Computed values

formula	symmetry	case	functional	result
rubidium potassium sodium hydride (Rb2KNaH4)	Cmcm	-	r2SCAN shifted to the HSE06 gap	onset of direct absorption at 1 per μm 3.89 eV; computed onset above band gap 0.09 eV; onset of direct absorption at 10 per μm 4.57 eV; direct absorption at 589 nm 0.00 per μm; efficiency of an ideal solar cell 0.5 μm thick by direct absorption 0.1 %
hafnium zirconium oxide (HfZrO4)	Pc	Ga–Al defect pair (Ga_Hf–Al_Hf), an ordered alloy	HSE06	metastable transition level above valence band (-1/-2) 1.41 eV; metastable transition level below conduction band (-1/-2) 4.17 eV; metastable transition level above valence band (-2/-3) 5.58 eV; metastable transition level below conduction band (-2/-3) 0.00 eV
Sc2TeS	P4/mmm	-	PET-OMAD-S (machine-learned potential)	formation energy -1.4 eV per atom
NiSb2F8	C2/c	-	r2SCAN+U	electrons per atom (filled shells, Ni 3d) 8.1; band centre from the valence band top (filled shells, Ni 3d) -2.01 eV; electrons per atom (filled shells, Sb 5s) 1.7; band centre from the valence band top (filled shells, Sb 5s) -4.81 eV; electrons per atom (filled shells, Sb 5p) 1.1; band centre from the valence band top (filled shells, Sb 5p) -3.38 eV
Rh-Pd-Pt compound RhPdPt	P3m1	-	r2SCAN	site moments (Rh) 0.86 μB; site moments (Pd) 0.39 μB; site moments (Pt) 0.34 μB
calcium manganese tantalum oxide (Ca2MnTaO6)	P21/m	-	r2SCAN+U	net magnetic moment 0.0 μB per atom
Zn2Sn2SbAs3 (0 0 1)	C2	a half-occupied layer of Sb termination above Zn, from the bulk band edges	HSE06	surface electron affinity 4.1 eV
C6H4ClNO2	P1	at 2 GPa	HSE06+D3(BJ)	computed band gap 4.1 eV
Mg-Ir-Ga compound Mg8IrGa2	C2/m	-	r2SCAN	elastic constant (C46) -5.4 GPa
C11H8Br3O7Re	P-1	-	r2SCAN + spin-orbit coupling	valence spin splitting 0.00 meV; valence spin splitting coefficient α 0.00 eV Å; conduction spin splitting 0.00 meV; conduction spin splitting coefficient α 0.00 eV Å
Lu-Co compound LuCo3	R-3m	-	optB86b-vdW	spin moment of Lu 0.15 μB; spin moment of Co 1.49 μB
W-Mo-Tc compound W2MoTc	Fm-3m	-	PBEsol	bulk modulus 315 GPa